First-principles data

tetragonal CuAlS2 (110) covered by orthorhombic Rb2PtS2 (001) / r2SCAN+rVV10 with HSE06 band edges / valence offset (film less substrate): 1.96 eV / conduction offset (film less substrate): 1.23 eV
P42/mnm MgF2(110) on I-42d CdGeAs2(101) / r2SCAN+rVV10 with HSE06 band edges / valence offset (film less substrate): -6.68 eV / conduction offset (film less substrate): 2.50 eV
α-Li2O (111) covered by hexagonal LiO (0001) / r2SCAN+rVV10 with HSE06 band edges / valence offset (film less substrate): -0.37 eV / conduction offset (film less substrate): -2.67 eV
γ-Mg2GeO4 (110) covered by cubic ZrOS (110) / r2SCAN+rVV10 with HSE06 band edges / valence offset (film less substrate): 2.03 eV / conduction offset (film less substrate): 0.26 eV